{"formula": "GaAlSb2", "sg": "P-4m2, no. 115", "xc": "HSE06 hybrid DFT", "theoretical electronic band gap [eV]": 1.07}
{"formula": "Ca2CoO3", "sg": "P-3m1, no. 164", "xc": "DFT (PBEsol)", "single-crystal elastic constant C13 [GPa]": 88.82, "single-crystal elastic constant C33 [GPa]": 235.5, "single-crystal elastic constant C44 [GPa]": 72.82, "maximum site-projected spin moment [Bohr magnetons]": 2.538, "Poisson's ratio νH in the Hill approximation": 0.352, "speed of sound (longitudinal, polycrystalline) [km/s]": 6.787}